tetragonal HfAlC2 (P4/mmm), neutral aluminum-on-hafnium antisite, 32-atom supercell by MS-PBEl -> DOS near E_F (about ±0.4 eV) 0.501 states/eV per atom
orthorhombic BaLaCuSi3 (Fmmm) by r2SCAN meta-GGA -> incompressibility 74 GPa